Computed values

BLYP predicts that Co2NiSn4 (R-3m) has a conventional cell volume (hexagonal axes, 21 atoms) of 419.1 Å³.